Calculated properties

Crystal, Space group, System, Theory, Transition level above valence band (+1/0) [eV], Transition level below conduction band (+1/0) [eV], Transition level above valence band (0/-1) [eV], Transition level below conduction band (0/-1) [eV]
GaAlSb2, R3m, interstitial Sb, r²SCAN+rVV10 with HSE06 band edges, 0.55, 0.50, 0.59, 0.46